- TiV2Se6 (C2/m): HSE06 calculated band gap 0.00 eV
- ZrIr6Al (P4/mmm), +2% strain applied along the [001] axis: vdW-DF-cx calculated band gap 0.00 eV